{"formula": "K₂NaTa₃O₉", "sg": "P3̄m1, No. 164", "case": "Nb_Ta (site 1 of 2), 1 out of 6", "xc": "r2SCAN", "remark": "doubtful: the cells may differ in a second way, such as a distortion that only some of them made, so their differences needn't come from the stated change", "calculated largest gap near EF [eV]": 2.655, "calculated ε(lowest unoccupied) − ε(highest occupied) [eV]": 2.655}
{"formula": "Y2Ag2Te3Se", "sg": "Cm", "xc": "r2SCAN+rVV10", "C46 [GPa]": -2.5}
{"formula": "SrLiBi", "sg": "P6₃/mmc, No. 194", "xc": "optB88-vdW", "me* [m_e]": 0.31}
{"formula": "Rb₂Li₂PuO₆", "sg": "R3̄m, No. 166", "xc": "r2SCAN", "average net Bader charge per Rb atom [e]": 0.87, "average net Bader charge per Li atom [e]": 0.90, "average net Bader charge per Pu atom [e]": 2.82, "average net Bader charge per O atom [e]": -1.06}
{"formula": "ordered BeTe₀.₅S₀.₅", "sg": "I4̄2d, No. 122", "case": "holes", "xc": "r2SCAN+SOC", "thermopower at 900 K for a doping level of 1e+18 cm⁻³ [uV/K]": 698, "thermopower at 900 K for a doping level of 1e+19 cm⁻³ [uV/K]": 501, "thermopower at 900 K for a doping level of 1e+20 cm⁻³ [uV/K]": 311, "thermopower at 900 K for a doping level of 1e+21 cm⁻³ [uV/K]": 151}
{"formula": "MoSi₄C₅", "sg": "P3m1, No. 156", "xc": "MACE-MPA-0 (machine-learned potential)", "remark": "without LO-TO splitting", "highest phonon wavenumber at q = 0 (without LO–TO splitting) [cm^-1]": 849}
{"formula": "Ti₃CuAl₂C", "sg": "Fd3̄m, No. 227", "xc": "r2SCAN", "interband contribution to ε2 at 0.5 eV": 61, "interband contribution to ε2 at 0.75 eV": 42, "interband contribution to ε2 at 1 eV": 32, "interband contribution to ε2 at 1.25 eV": 28, "interband contribution to ε2 at 1.5 eV": 28, "interband contribution to ε2 at 2 eV": 21}
{"formula": "CaMgAu", "sg": "P4/nmm, No. 129", "xc": "r2SCAN", "shear modulus G [GPa]": 21.2, "Young's modulus E [GPa]": 56.0, "Poisson's ratio ν": 0.32, "density ρ [g/cm3]": 6.04, "B [GPa]": 51.5, "universal anisotropy index A^U": 0.30}
{"formula": "Tb2MgNi6Al8Si", "sg": "Cmmm", "xc": "r2SCAN", "minimum over directions of the r2SCAN phonon-limited resistivity ρ at room temperature [μΩ-cm]": 7.29, "ratio of the largest to the smallest principal resistivity calculated with r2SCAN": 2.90, "Ziman resistivity ρe-ph at T = 77 K (r²SCAN) [μΩ-cm]": 1.53, "phonon-limited (1/ρ)(dρ/dT) at room temperature from r2SCAN [% per K]": 0.386, "Drude momentum relaxation time at room temperature calculated with r²SCAN [fs]": 22.5, "r2SCAN plasma frequency [eV]": 4.12}
{"formula": "Ba₃Bi₂ZnO₉", "sg": "P3̄m1, No. 164", "xc": "r2SCAN", "DOS at EF [per eV per atom]": 0.093}
{"formula": "melt-quenched amorphous Y₂O₃-SiO₂-Al₂O₃ (32.8 mol% Y₂O₃ and 16.4 mol% Al₂O₃, balance SiO₂)", "xc": "a learned potential", "density ρ [g/cm3]": 3.819, "atom density [atoms/nm³]": 75.505, "mean cation coordination number": 5.229}
{"formula": "RbCl2", "sg": "I4/mmm", "case": "-1.5% biaxial strain in the (110) plane", "xc": "PBEsol", "me* [m_e]": 1.23}
{"formula": "La₅ScZn₆", "sg": "Immm, No. 71", "xc": "r2SCAN", "zz component of the Sc electric-field-gradient tensor in its principal axis system [×10²¹ V/m²]": 1.58, "EFG asymmetry parameter η at the Sc site": 0.60, "size of the Sc NMR quadrupolar coupling CQ [MHz]": 8.39, "highest NQR transition frequency for Sc [MHz]": 1.73}
{"formula": "C₁₄H₁₀CdO₆", "sg": "P2/c, No. 13", "xc": "r2SCAN+rVV10", "density ρ [g/cm3]": 2.08}
{"formula": "Nd₃GaO₆", "sg": "Cmc2₁, No. 36", "case": "T = 300 K", "xc": "r2SCAN", "cubic force at classical thermal amplitudes (% of harmonic)": 17, "Γ_4ph as a percentage of Γ_total for heat-carrying phonons": 5, "wave-like tunneling share of κL in percent": 8}
{"formula": "La₃MgCo", "sg": "Pm3̄m, No. 221", "xc": "r2SCAN", "unscreened free-carrier plasma energy ħω_p [eV]": 4.34, "lowest plasmon frequency [eV]": 10.18, "localized surface plasmon resonance quality factor −ε1/ε2 at 633 nm": 0.16, "absorptance averaged over the solar spectrum in the opaque limit [%]": 38, "visible light transmittance of a 10 nm film [%]": 31, "absorptive part ε2 of the interband dielectric function averaged from 800 to 2500 nm": 31}